First-principles data

## Mg2Cd3TeS4 [I-4m2]
r2SCAN+rVV10 results
G: 16.1 GPa
modulus of elasticity: 44.2 GPa
Poisson's ratio: 0.37
mass density: 4.16 g/cm3
bulk modulus of elasticity: 56.2 GPa
A^U: 1.2

## CrTiN2 [I41/amd]
r2SCAN results
G: 189 GPa
modulus of elasticity: 461 GPa

## PbNiCo3O8 [C2/m]
r2SCAN+U results
G: 70.3 GPa
modulus of elasticity: 178 GPa
Poisson's ratio: 0.27
mass density: 6.36 g/cm3
bulk modulus of elasticity: 123 GPa
A^U: 0.62

## Ti5Te4 [I4/m]
r2SCAN results
G: 28 GPa
modulus of elasticity: 69 GPa

## La3Al2O7 [I4/mmm]
r2SCAN results
G: 107 GPa
modulus of elasticity: 271 GPa

## Ta2Cr3Fe [R-3m]
r2SCAN results
G: 88.8 GPa
modulus of elasticity: 236 GPa
Poisson's ratio: 0.33
mass density: 11.7 g/cm3
bulk modulus of elasticity: 232 GPa
A^U: 0.16

## Ba3Gd4O9 [R32]
r2SCAN results
G: 44.4 GPa
modulus of elasticity: 117 GPa
Poisson's ratio: 0.32
mass density: 6.94 g/cm3
bulk modulus of elasticity: 106 GPa
A^U: 0.37

## Sb4SiS8 [F-43m]
r2SCAN+rVV10 results
G: 6 GPa
modulus of elasticity: 16 GPa